First-principles data

| Crystal | Symmetry | Case | Method | Remark | Work function [eV] | observed |
|---|---|---|---|---|---|---|
| NdAgPb | P6₃mc, #186 | (0001)-oriented surface, Ag-terminated, with Pb beneath | r²SCAN | - | 4.74 | - |
| Pd₈Pb | I4/mmm, #139 | (411)-oriented surface | r²SCAN | - | 4.82 | - |
| NiPd₂Zn | Fm3̄m, #225 | (211)-oriented surface | r²SCAN | - | 4.50 | - |
| Ti₂VPd | P4/mmm, #123 | (100)-oriented surface, VPd-terminated, with 2 Ti beneath | r²SCAN | - | 3.80 | - |
| ZrMn₂B₂ | I4/mmm, #139 | (100)-oriented surface, 8.4 Å thick | GGA-PBEsol | - | 4.40 | - |
| Zr₃TiO | Pm3̄m, #221 | (110)-oriented surface, terminated by 2 Zr, with ZrTiO beneath | r²SCAN | - | 3.18 | - |
| NiAu | P4/nmm | (001) surface, 13.9 Å film | r²SCAN | - | 4.92 | - |
| Y4PtS2 | Cmcm | (001) surface, ending in half a plane of Y over S, Y and S | r²SCAN | - | 3.17 | - |
| Zr₂S | Pnnm, #58 | (010)-oriented surface | r²SCAN | - | 3.53 | - |
| SrLaRu₂O₆ | Pmn2₁, #31 | (210)-oriented surface | r²SCAN | - | 3.77 | - |
| In₃O₄ | Fd3̄m, #227 | (100)-oriented surface | r²SCAN | - | 3.60 | - |
| ZrS3 | - | Cl substituting for S (3-fold site) in a sheet, 16.7% Cl | DFT-LDA | doubtful: the k-mesh, or the interpolation on it, may be too coarse | 5.19 | - |
| Na₂ZrSe₂ | P3̄m1, #164 | (0001)-oriented surface | r2SCAN+rVV10 | - | 3.26 | - |
| LaNi₂BiAs | P4/nmm, #129 | (100)-oriented surface, 4.4 Å thick | DFT-LDA | doubtful: the cells may differ in a second way, such as a distortion that only some of them made, so their differences needn't come from the stated change | 4.19 | - |
| AgCu | P4/nmm, #129 | (101)-oriented surface, 8.3 Å thick | r²SCAN | - | 4.29 | - |
| SrAg₂Bi₂ | P4/nmm, #129 | (111)-oriented surface | GGA-PBEsol | - | 3.97 | - |
| In | Fm-3m | (111) surface, ending in In over In | r²SCAN | - | 3.91 | In (I4/mmm): work function 4.09 eV (polycrystal, photoelectric effect) |
| Ta₄W₄Mo₃ | C2/m, #12 | (110)-oriented surface, 8.9 Å thick | MGGAC | - | 4.72 | - |
| Ta₃W₂C₅ | Immm, #71 | (001)-oriented surface, 15.5 Å thick | GGA-PBEsol | - | 4.70 | - |
| AlB2-type ScB₂ | - | (101̄0)-oriented surface, terminated by a half-occupied layer of Sc, with B beneath | r²SCAN | - | 2.76 | ScB2 (P6/mmm): work function 2.9 eV (298 K) |
| Mg3RhPd2 | P4/mmm | (100) surface, ending in 3 Mg over RhPd2 | r²SCAN | - | 2.98 | - |
| ScRuPdGa | F-43m | (111) surface, ending in half a plane of Pd over Sc | r²SCAN | - | 3.48 | - |
| MgZrRhIn | F4̄3m, #216 | (110)-oriented surface, 7.0 Å thick | r2SCAN+SOC | - | 3.87 | - |
| W₂B | I4/mcm, #140 | (312)-oriented surface | r²SCAN | - | 4.57 | - |